Calculated properties

We ran PET-OMAD-S (machine-learned potential) on Sb (elemental antimony) (space group P63/mmc) and found that its unit-cell volume is 56.91 Å³ and its number of atoms in the cell is 2. We ran r²SCAN on BaMgAg2P2O8 (space group P-3) and found that its volume of the conventional unit cell is 175.4 Å³ and its number of atoms in the cell is 14.